According to r2SCAN meta-GGA, GeNa2NpO6 (space group #84) has a magnetisation μ_0M of 0.084 T.
At the r2SCAN meta-GGA level, PaMo6S8 (space group R-3) shows a magnetisation μ_0M of 0.043 T.
According to r2SCAN meta-GGA, Sr2ZrRuO6 (space group Fm-3m) has a magnetisation μ_0M of 0.18 T and a spin polarization ratio at the Fermi level of -100 %.
At the r2SCAN meta-GGA level, NiRhCu3 (space group Cc) shows a magnetisation μ_0M of 0.15 T and a spin polarization ratio at the Fermi level of -28 %.
At the r2SCAN meta-GGA level, TaFeGa (space group Imma) shows a magnetisation μ_0M of 0.63 T and a spin polarization ratio at the Fermi level of 8 %.
At the r2SCAN+U level, CsCaUI6 (space group P-31c) shows a magnetisation μ_0M of 0.072 T.
According to r2SCAN meta-GGA, N6PuSr3Th2 (space group #12) has a magnetisation μ_0M of 0.22 T.
At the r2SCAN+rVV10 level, LaMnSbO (space group P4/nmm) shows a magnetisation μ_0M of 0.00 T.
According to r2SCAN meta-GGA, Eu2Co2O2SeS (space group P3m1) has a magnetisation μ_0M of 0.65 T and a spin polarization ratio at the Fermi level of 100 %.
According to r2SCAN meta-GGA, FeNi4Rh (space group #38) has a magnetisation μ_0M of 1.16 T and a spin polarization ratio at the Fermi level of -63 %.
At the r2SCAN+rVV10 level, Na2InPuBr6 (space group R3) shows a magnetisation μ_0M of 0.18 T.
According to r2SCAN meta-GGA, Co7Fe (space group #123) has a magnetisation μ_0M of 2.07 T and a spin polarization ratio at the Fermi level of -52 %.
At the r2SCAN+rVV10 level, Ag2Br8CeSn (space group #10) shows a magnetisation μ_0M of 0.024 T and a spin polarization ratio at the Fermi level of 61 %.
According to r2SCAN meta-GGA, ordered Ni3Ga0.5Al0.5 (space group #123) has a magnetisation μ_0M of 0.24 T and a spin polarization ratio at the Fermi level of -59 %.
At the r2SCAN+rVV10 level, Cl6NaPuTl (space group #163) shows a magnetisation μ_0M of 0.17 T.
At the r2SCAN+rVV10 level, CuTe8V4 (space group #216) shows a magnetisation μ_0M of 0.25 T and a spin polarization ratio at the Fermi level of -30 %.